Crystal; Symmetry; Theory; Unit cell volume [Å³]; Number of formula units Z
Ni3Ga; #139; PBEsol; 87.86; 2